Within r2SCAN+rVV10, Er5C2Br9 (P21/c) is found to have an electron DOS effective mass of 6.9 m_e, a Nc at room temperature of 4.5e+20 per cm³, a spacing of the two lowest CBs of 0.00 eV, a hole mass of 14 m_e, a hole density-of-states effective mass of 8.5 m_e and a valence band effective density of states Nv at room temperature of 6.2e+20 per cm³.
Within hybrid DFT (HSE06), C21H16OS (P-1) is found to have a calculated Eg (direct) of 3.51 eV and a calculated Eg (with SOC) of 3.48 eV.
NaSbBr4 (C2/c) was studied in r2SCAN+rVV10, where its energy of exfoliation equals 12.1 meV/Å^2, its E_exf per atom equals 49 meV/atom, its ionization potential of the 2D sheet equals 6.96 eV and its monolayer EA equals 3.85 eV.
Within hybrid DFT (HSE06), an indium antisite on the phosphorus site (InP) in Ba3In2P4 (C2/c) (site 8f at 0.12 0.33 0.03) (remark: further charges may be stable) is found to have a (-1/-2) CTL above the VBM of 1.61 eV and a (-1/-2) CTL below the CBM of 0.21 eV.
Within MACE-MPA-0 (machine-learned potential), Zn2ScIn3O8 (R-3m) is found to have a min. optical phonon freq. at Γ (imag. as negative) of 77.27 cm-1.
MgHgS2 (Cm) was studied in hybrid DFT (HSE06), where its high-frequency dielectric constant equals 5.28, its index of refraction equals 2.30, its linear birefringence equals 0.057, its normal-incidence reflectivity from ε∞ equals 0.155 and its electronic polarisability equals 13.6 Å³ per formula unit.
Ni59Ti25Nb9Zr7 glass (at.%) was studied in DFT (r2SCAN) (remark: a learned potential made the glass; this method failed its lab check), where its thermal conductivity at 600 K equals 8.94 W/(m·K).
Sr3In2Ga3 (Cmcm) was studied in DFT (r2SCAN), where its mean Bader charge on strontium atoms equals 1.31 e, its mean Bader charge on indium atoms equals -0.59 e and its mean Bader charge on gallium atoms equals -0.92 e.
K2HfF4Cl2 (C2/m) was studied in r2SCAN+SOC (remark: doubtful), where its mh* (harmonic average over directions) equals 7.255 m_e.
Within DFT (r2SCAN), CrAl4Si2 (Cmcm) is found to have a ρ_calc of 3.49 g/cm^3, a ΔE vs. competing phases of 187 meV/atom, a cohesive energy of 3.81 eV/atom and a total DOS at the Fermi energy of 0.44 per eV per atom.
Li3Tl (Fm-3m) was studied in DFT (r2SCAN), where its Tl 6s contribution to N(EF) in states per eV per Tl atom equals 0.037 and its Tl 6p contribution to N(EF) in states per eV per Tl atom equals 1.16.
Within r2SCAN+rVV10, Ca4YSe5 (I4/m) is found to have a ρλ along the worst axis of 39.3 ×10⁻¹⁶ Ω m².